DFT results

## intermetallic LiAuGa [P63/mmc]
PBEsol results
conventional cell volume (Z = 2): 94.56 Å³

## lithium thallium tin oxide (LiTlSnO4) [Pmc21]
HSE06 results
conventional cell volume: 176.8 Å³
number of formula units Z: 2

## strontium bismuth oxide (Sr6Bi3O) [Fmm2]
r²SCAN results
conventional cell volume: 2742 Å³
number of formula units Z: 8
volume per atom: 34.28 Å³

## titanium nickel silicide (TiNi6Si) [Fm-3m]
r²SCAN results
conventional cell volume: 347.8 Å³
number of atoms in the cell: 32

## potassium silver bromide (KAgBr2) [P2/m]
r2SCAN+rVV10 results
conventional cell volume (8 atoms): 260.0 Å³
volume per atom: 32.50 Å³

## magnesium nickel fluoride (MgNiF5) [C2/c]
r2SCAN+U results
conventional cell volume (Z = 4): 322.0 Å³
volume per atom: 11.50 Å³

## Cl5K2NOs [Pnma]
r²SCAN results
conventional cell volume (36 atoms): 898.6 Å³

## ClInS4Sb2 [C2/m]
HSEsol results
conventional cell volume: 768.0 Å³
number of formula units Z: 4